1. TiO₂-B: rigid-ion Morse (force field) (remark: doubtful: it relaxed to a cell whose proportions differ from the given one's by over 8%) unit cell volume 294.1 Å³, number of formula units Z 8
2. CaTh3N4 (Cmmm): r2SCAN+rVV10 unit cell volume 269.0 Å³, number of formula units Z 2
3. ZnF₂ (I4̄2d): r²SCAN unit cell volume (Z = 4) 281.0 Å³
4. LaIr₂SiAs (I4mm): PET-OMAD-S (machine-learned potential) unit cell volume (Z = 2) 176.6 Å³, volume per atom 17.66 Å³
5. HfPtSi (Pnma): r²SCAN unit cell volume 191.5 Å³, number of formula units Z 4
6. RbTlS (P3m1): HSE unit cell volume (Z = 1) 105.6 Å³
7. rock-salt TaC (Fm3̄m): GGA-PBEsol unit cell volume 87.51 Å³, number of formula units Z 4
8. LuGa₂N₃ (Imm2): SevenNet-0+D3(BJ) (machine-learned potential) unit cell volume (Z = 2) 156.7 Å³
9. WMoS₂Se₂ (Pm): PBE+D3(BJ) unit cell volume 222.6 Å³, number of atoms in the cell 12
10. Cd₃ZnS₄ (P4̄3m): Stillinger-Weber (force field) unit cell volume 188.3 Å³, number of formula units Z 1, volume per atom 23.54 Å³
11. In2Se5 (C2/c): r2SCAN+rVV10 unit cell volume 2326 Å³, number of formula units Z 12, volume per atom 27.69 Å³
12. MnZnGe (I4/mmm): r²SCAN unit cell volume 185.3 Å³, number of formula units Z 4
13. ScHf2Cr9 (R-3m): r²SCAN unit cell volume (hexagonal axes, 36 atoms) 504.2 Å³
14. Ta₂In (I4/mmm): PET-OMat-S (machine-learned potential) unit cell volume 116.1 Å³, number of atoms in the cell 6
15. Mg₂SnSiO₆ (Cm): MACE-MPA-0+D3(BJ) (machine-learned potential) unit cell volume 214.8 Å³, number of formula units Z 2
16. BaPdRuGe2 (I-4m2): PET-OMAD-S (machine-learned potential) unit cell volume (Z = 2) 207.2 Å³, volume per atom 20.72 Å³